- As1 Ca1 F7 (space group P-1): r2SCAN meta-GGA mean Bader charge on calcium atoms 1.73 e, mean Bader charge on arsenic atoms 3.29 e, mean Bader charge on fluorine atoms -0.72 e
- Cu14 Ga1 Mg1 (space group Amm2): r2SCAN meta-GGA mean Bader charge on magnesium atoms 1.58 e, mean Bader charge on copper atoms -0.11 e, mean Bader charge on gallium atoms -0.10 e
- Ni1 Pd4 V5 (space group P4/mmm): r2SCAN meta-GGA mean Bader charge on vanadium atoms 0.93 e, mean Bader charge on nickel atoms -0.92 e, mean Bader charge on palladium atoms -0.93 e
- Au1 Nb4 Ta5 (space group P4/mmm): r2SCAN meta-GGA mean Bader charge on tantalum atoms 0.17 e, mean Bader charge on niobium atoms 0.13 e, mean Bader charge on gold atoms -1.38 e
- Ni1 Rh2 Sn4 (space group R-3m): r2SCAN meta-GGA mean Bader charge on nickel atoms -0.32 e, mean Bader charge on rhodium atoms -0.86 e, mean Bader charge on tin atoms 0.51 e
- CaLa2MoO6 (space group P21/c): r2SCAN+U mean Bader charge on calcium atoms 1.55 e, mean Bader charge on lanthanum atoms 2.13 e, mean Bader charge on molybdenum atoms 2.32 e, mean Bader charge on oxygen atoms -1.35 e
- Mn2 O6 Pd1 (space group P-31m): r2SCAN+U+rVV10 mean Bader charge on manganese atoms 1.98 e, mean Bader charge on palladium atoms 1.49 e, mean Bader charge on oxygen atoms -0.91 e
- Sr4Pd3Ga (space group Pmm2): r2SCAN meta-GGA mean Bader charge on strontium atoms 1.29 e, mean Bader charge on palladium atoms -1.43 e, mean Bader charge on gallium atoms -0.89 e